Calculated properties

r²SCAN gives Pt6FeZr [P4/mmm, No. 123] a C11 of 334 GPa, a C12 of 197 GPa, a C13 of 198 GPa, a C33 of 336 GPa, a C44 of 125 GPa and a C66 of 118 GPa. r²SCAN predicts that LaScMgPt2 [I-4m2] has a C11 of 121 GPa, a C12 of 79.3 GPa, a C13 of 78.7 GPa, a C33 of 155 GPa, a C44 of -0.2 GPa and a C66 of 30.6 GPa. r2SCAN+rVV10 gives C10H11N3O [Cc] a C11 of 13.7 GPa, a C12 of 11.3 GPa, a C13 of 10.4 GPa, a C22 of 25.7 GPa, a C23 of 12.5 GPa and a C33 of 32.9 GPa. r²SCAN predicts that Sr2BiGaO6 [P21/c] has a C44 of 88.2 GPa, a C55 of 80.5 GPa, a C66 of 56.2 GPa, a C15 of 4.5 GPa, a C25 of 6.1 GPa and a C35 of -10.2 GPa.